DFT results

Calculations on CuThCl in #164 with optB86b-vdW yield a cell volume (Z = 2) of 148.4 Å³.
Calculations on Y2Re4SiGeC2 in #38 with PET-MAD-S 1.6 (machine-learned potential) yield a unit cell volume of 314.3 Å³, a number of formula units Z of 2 and a volume per atom of 15.71 Å³.
With PBEsol, we obtain for MgSnN2 in #8 a volume of the conventional unit cell (Z = 4) of 223.8 Å³.
With PBE, we obtain for Li5PCl2 in P2/m a unit cell volume (16 atoms) of 295.2 Å³.
Calculations on LaSi2 in #70 with LDA yield a unit cell volume (24 atoms) of 496.5 Å³.
Calculations on NaSiO2(OH) in P1 with r²SCAN+rVV10 yield a unit cell volume (Z = 2) of 136.7 Å³.
With r2SCAN, we obtain for ScAsS3 in #62 a volume of the unit cell (20 atoms) of 423.8 Å³ and a volume per atom of 21.19 Å³.
With PET-OMat-S (machine-learned potential), we obtain for ordered HgSn0.5Si0.5P2 in #82 a cell volume V (16 atoms) of 383.5 Å³.
Calculations on tetragonal CsSrCl3 with r²SCAN+rVV10 yield a volume of the conventional unit cell of 346.2 Å³, a number of atoms in the cell of 10 and a volume per atom of 34.62 Å³.
With HSE06, we obtain for Sr2CaRuS6 in #87 a cell volume of 444.4 Å³ and a number of formula units Z of 2.
Calculations on SO2 in #41 with r²SCAN+D3(BJ) yield a cell volume V (12 atoms) of 202.5 Å³.
With r²SCAN+rVV10, we obtain for Y2GeTe4 in #62 a volume of the conventional unit cell (Z = 4) of 892.1 Å³ and a volume per atom of 31.86 Å³.
With r²SCAN+rVV10, we obtain for Cs2In2Bi2O in #12 a cell volume of 479.2 Å³ and a number of formula units Z of 2.
Calculations on ilmenite-type LiNbO3 in R-3 with revPBE yield a unit cell volume (hexagonal axes, 30 atoms) of 353.3 Å³.
Calculations on AgPdCrF6 in P42nm with r²SCAN+U yield a unit cell volume (18 atoms) of 249.1 Å³.
With r2SCAN, we obtain for Li4RaB2N4 in C2/c a unit cell volume (44 atoms) of 521.8 Å³.
With r²SCAN+D3(BJ), we obtain for CdAlSbSe in #160 a volume of the unit cell (hexagonal axes) of 341.4 Å³ and a number of atoms in the cell of 12.
Calculations on chalcopyrite CdSiAs2 with HSE06 yield a unit cell volume (Z = 4) of 383.5 Å³.
With optB86b-vdW, we obtain for Cs2SnI6 double perovskite a cell volume of 1561 Å³, a number of atoms in the cell of 36 and a volume per atom of 43.35 Å³.
With HSE06, we obtain for Nb3N in #187 a volume of the conventional unit cell (4 atoms) of 58.92 Å³.
Calculations on CaAl2As2 in #166 with SevenNet-0 (machine-learned potential) yield a volume of the unit cell (hexagonal axes) of 356.0 Å³, a number of atoms in the cell of 15 and a volume per atom of 23.74 Å³.
With r2SCAN, we obtain for YAlSi in #187 a cell volume (3 atoms) of 60.24 Å³.
Calculations on GeHfO4 in #11 with MACE-MPA-0 (machine-learned potential) yield a unit cell volume of 219.4 Å³ and a number of formula units Z of 2.
Calculations on Nb2PbC in #194 with HSE06 yield a unit cell volume of 130.2 Å³ and a number of atoms in the cell of 8.